Simulation summary

- TiCaRbF6 (Imma): HSE06 calculated bandgap 3.29 eV
- InAgTiZr (P4mm): MACE-MPA-0 (machine-learned potential) volume per atom 19.7 Å3/atom
- Tl2Au2ThTe4 (C2/m): r2SCAN+rVV10 shifted to the HSE06 gap refractive index along the b axis at 589 nm 4.39, 589 nm refractive index for polarization 34° off the c-axis 4.41, refractive index at 589 nm in a direction 53° from the a axis 4.75
- Y4FeGa12 (Im-3m): r²SCAN frequency of the highest phonon mode 236 1/cm, average phonon wavenumber 143 1/cm, Debye temperature from the mean phonon frequency 274 K, max. phononic bandgap width 18 1/cm, ZPE 26.6 meV per atom, heat capacity per unit mass at constant volume and 298 K 0.325 kJ/(kg K)
- NbZr3N4 (R-3m), Mo substituting for Nb, 1/4 substitution: HSE06 electronic density of states near the Fermi level (within about 0.4 eV) 0.283 states/eV per atom
- C14H9F3N4O (P-1): r2SCAN+rVV10 m_e* at 7° from b 2.5 m0, m_n* at 8° to the bc-plane normal 22 m0
- La6CAs2 (P2_1/c): r2SCAN+rVV10 Bader partial charge averaged over La sites 0.93 e, Bader partial charge averaged over C sites -1.95 e, Bader partial charge averaged over As sites -1.81 e
- AuCuMgSc (F-43m): r²SCAN (remark: metallic, and in good metals electrons carry most of the heat) Wiedemann–Franz electronic thermal conductivity at 300 K 50 W m-1 K-1, B/G 2.44, longitudinal sound velocity 4.36 km/s, v_t 2.25 km/s, average sound velocity 2.51 km/s, Debye temperature (Θ_D) 290 K, amorphous limit of the lattice thermal conductivity 0.74 W m-1 K-1